First-principles data

According to DFT-PBEsol, a mercury atom occupying a zinc lattice site (site 3 of 6) in Zn6SeTe5 (Cm, no. 8) (on 1 of 18 sublattice sites) has a substitution energy E_sub of 0.71 eV.
At the DFT-r2SCAN level, In3Ga2PAs4 (Cm, no. 8) shows a mean atomic volume of 25.5 Å³ per atom.
According to optB86b-vdW, Nb2Pd (I4/mcm) (-2.4% biaxial strain in the (001) plane) has a mean atomic volume of 16.8 Å³ per atom.
According to DFT-r2SCAN, CoGe2 (Pnnm) has a size of the Ge NMR quadrupolar coupling C_Q of 81.7 MHz and a highest pure quadrupole resonance frequency of germanium of 13.2 MHz.